First-principles data

PBEsol+D4 gives K<sub>2</sub>CaH<sub>3</sub>F (Immm, orthorhombic) (ε<sub>biax</sub> = +1% in the (001) plane, all other strains zero) (remark: without LO-TO splitting) a highest zone-center phonon of 1242 cm-1.
r2SCAN meta-GGA predicts that ZnBeSe<sub>2</sub> (Pmn2<sub>1</sub>, orthorhombic) (remark: without LO-TO splitting) has a highest zone-center phonon of 502 cm-1.
HSE06 hybrid DFT gives Cs<sub>3</sub>Au<sub>3</sub>P<sub>2</sub> (R-3m, rhombohedral) (remark: without LO-TO splitting) a highest zone-center phonon of 303 cm-1.
SevenNet-l3i5 (machine-learned potential) predicts that CaMn<sub>2</sub>P<sub>2</sub> (P-3m1, trigonal) (+1.5% axial strain in the [0001] direction) (remark: without LO-TO splitting) has a highest zone-center phonon of 355 cm-1.
PET-OMat-S (machine-learned potential) predicts that Co<sub>3</sub>MoN<sub>4</sub> (Pmn2<sub>1</sub>, orthorhombic) (remark: without LO-TO splitting) has a highest zone-center phonon of 671 cm-1.
HSE06 hybrid DFT predicts that Ta<sub>2</sub>MoCo (P4/mmm, tetragonal) (remark: without LO-TO splitting) has a highest zone-center phonon of 274 cm-1.
r2SCAN+rVV10 gives Cu2InAlTe4 (I-4) (remark: without LO-TO splitting) a highest zone-center phonon of 303 cm-1.
r2SCAN+U predicts that MgMn<sub>2</sub>(BO<sub>3</sub>)<sub>2</sub> (R-3, rhombohedral) (remark: without LO-TO splitting) has a highest zone-center phonon of 1217 cm-1.
r2SCAN meta-GGA predicts that AgScSe<sub>2</sub> (P-3m1, trigonal) (remark: without LO-TO splitting) has a highest zone-center phonon of 266 cm-1.
r2SCAN+U predicts that Ca<sub>4</sub>Ti<sub>4</sub>O<sub>11</sub> (P1, triclinic) (remark: without LO-TO splitting) has a highest zone-center phonon of 782 cm-1.
r2SCAN+rVV10 gives LiBC<sub>2</sub>O<sub>4</sub>F<sub>2</sub>·2H<sub>2</sub>O (P2<sub>1</sub>/c, monoclinic) (remark: without LO-TO splitting) a highest zone-center phonon of 3779 cm-1.
MACE-MPA-0 (machine-learned potential) gives W2RuPt (Pmmm) (remark: without LO-TO splitting) a highest zone-center phonon of 192 cm-1.